Crystal	Symmetry	Functional	Remark	Result
KCu2PO4	I4/mcm, No. 140	HSE06	-	volume of the unit cell (Z = 4) 537.6 Å³
LiNiO2	I41/amd	PBE	-	volume of the unit cell (16 atoms) 133.9 Å³; volume per atom 8.370 Å³
LaYSc2O6	P-3m1, No. 164	PBE	-	volume of the unit cell (10 atoms) 145.2 Å³
Pb2ZrTiO6	P4mm, No. 99	r2SCAN+rVV10	-	volume of the unit cell 135.8 Å³; number of atoms in the cell 10
Ga2HTe2Cl	Cm	rev-vdW-DF2	-	volume of the unit cell 329.8 Å³; number of atoms in the cell 12
Fr2MoCuI6	Fm-3m, No. 225	PBEsol	not the ground state	volume of the unit cell (40 atoms) 1432 Å³
HfZrN2	P4/mmm	r2SCAN	-	volume of the unit cell 47.28 Å³; number of formula units Z 1
GaTeCl	Pnnm	r2SCAN+D3(BJ)	-	volume of the unit cell 345.1 Å³; number of formula units Z 4
Ru2Ta3O10	P42/mnm, No. 136	r2SCAN	-	volume of the unit cell 339.0 Å³; number of atoms in the cell 30
AgVO3	R3c	r2SCAN	-	volume of the unit cell (hexagonal axes, 30 atoms) 335.4 Å³
SrY2Te4	I-42d, No. 122	r2SCAN+rVV10	-	volume of the unit cell (Z = 4) 860.2 Å³
InAlBP3	P3m1, No. 156	PBEsol	-	volume of the unit cell 113.4 Å³; number of atoms in the cell 6